Computed values

FeGe (space group C2/m) by PBEsol+DMFT at 600 K with a fixed double counting => magnetic ions' share of the states at the poorer edge of the gap by DMFT, taken as 0 if there is no gap or a wide band sets it 0.00 %
Fe3Pd13 (space group Amm2) by PBEsol+DMFT at 600 K with a fixed double counting => magnetic ions' share of the states at the poorer edge of the gap by DMFT, taken as 0 if there is no gap or a wide band sets it 0.00 %
MoTi2Te4 (space group C2/m), double counting: fixed, bands: pbesol, kelvin: 600 by PBEsol+DMFT at 600 K with a fixed double counting => magnetic ions' share of the states at the poorer edge of the gap by DMFT, taken as 0 if there is no gap or a wide band sets it 0.00 %
Ga2Fe5Si (space group I4/mmm) by r²SCAN+DMFT at 600 K with a fixed double counting => magnetic ions' share of the states at the poorer edge of the gap by DMFT, taken as 0 if there is no gap or a wide band sets it 0.00 %, mean lasting moment of the Fe atoms by DMFT 1.35 μB
Pd9Te (space group Cmmm), u: 9.0, double counting: fixed, bands: pbesol, kelvin: 600 by PBEsol+DMFT at 600 K with U = 9 eV and a fixed double counting => magnetic ions' share of the states at the poorer edge of the gap by DMFT, taken as 0 if there is no gap or a wide band sets it 0.00 %
Ho2NiSi (space group Amm2), double counting: fixed, bands: r2scan, kelvin: 600 by r²SCAN+DMFT at 600 K with a fixed double counting (remark: 4f levels left out) => magnetic ions' share of the states at the poorer edge of the gap by DMFT, taken as 0 if there is no gap or a wide band sets it 0.00 %
FeHf2C2 (space group I4/mmm), double counting: fixed, bands: pbesol, kelvin: 600 by PBEsol+DMFT at 600 K with a fixed double counting => magnetic ions' share of the states at the poorer edge of the gap by DMFT, taken as 0 if there is no gap or a wide band sets it 0.00 %
Mn4Zr3Si4 (space group Immm) by PBEsol+DMFT at 600 K with a fixed double counting => magnetic ions' share of the states at the poorer edge of the gap by DMFT, taken as 0 if there is no gap or a wide band sets it 0.00 %
Nb3CrMn2AlSi2 (space group Amm2), double counting: fixed, bands: r2scan, kelvin: 600 by r²SCAN+DMFT at 600 K with a fixed double counting => magnetic ions' share of the states at the poorer edge of the gap by DMFT, taken as 0 if there is no gap or a wide band sets it 0.00 %
Mn6Fe7 (space group R-3m) by PBEsol+DMFT at 600 K with a fixed double counting => magnetic ions' share of the states at the poorer edge of the gap by DMFT, taken as 0 if there is no gap or a wide band sets it 0.00 %
RhOs3 (space group P-6m2) by PBEsol+DMFT at 600 K with a fixed double counting => magnetic ions' share of the states at the poorer edge of the gap by DMFT, taken as 0 if there is no gap or a wide band sets it 0.00 %
GaTi2N (space group P6_3/mmc) by r²SCAN+DMFT at 600 K with a fixed double counting => magnetic ions' share of the states at the poorer edge of the gap by DMFT, taken as 0 if there is no gap or a wide band sets it 0.00 %